Computed values

| Crystal | Space group | Method | Result |
|---|---|---|---|
| AlHf2N | No. 160 | r²SCAN | conventional cell volume (hexagonal axes) 186.9 Å³; number of atoms in the cell 12; volume per atom 15.58 Å³ |
| NbBiPb2O6 | No. 25 | GGA-PBE | conventional cell volume 180.1 Å³; number of formula units Z 1; volume per atom 18.01 Å³ |
| Cr5O8 | No. 166 | r²SCAN | unit cell volume (hexagonal axes, 39 atoms) 403.3 Å³ |
| tungsten(VI) oxide | No. 221 | GGA-PBEsol | conventional cell volume 54.33 Å³; number of formula units Z 1 |
| CdCu2Sr2O2S2 | No. 139 | AM05 | conventional cell volume (18 atoms) 302.6 Å³; volume per atom 16.81 Å³ |
| GaAlSe3 | R3c | GGA-PBE | unit cell volume (hexagonal axes, 30 atoms) 650.0 Å³ |
| Al3InAs4 | No. 215 | HSE | cell volume 193.3 Å³; number of formula units Z 1 |
| LaYBi2 | R-3m | r2SCAN+SOC | conventional cell volume (hexagonal axes) 408.0 Å³; number of formula units Z 3 |
| Mo12NbSc7O48 | No. 1 | r²SCAN | unit-cell volume (Z = 1) 1236 Å³ |
| ZnMgO2 | No. 123 | rigid-ion Morse (force field) | unit-cell volume 37.16 Å³; number of formula units Z 1; volume per atom 9.290 Å³ |
| K2ClF6H | No. 14 | HSE | unit-cell volume 334.4 Å³; number of formula units Z 2 |
| Hf3S3Se2Te | No. 156 | r2SCAN+D3(BJ) | cell volume V (Z = 1) 221.5 Å³; volume per atom 24.61 Å³ |
| NiPdGe | No. 194 | LDA | cell volume V (6 atoms) 77.86 Å³ |
| AlCoF6 | No. 225 | r²SCAN | cell volume V (Z = 4) 407.4 Å³ |
| InKCl4 | No. 82 | LDA | cell volume V (Z = 2) 322.2 Å³; volume per atom 26.85 Å³ |
| Ga2PAs | No. 31 | PBEsol+D3(BJ) | unit cell volume 169.7 Å³; number of formula units Z 2 |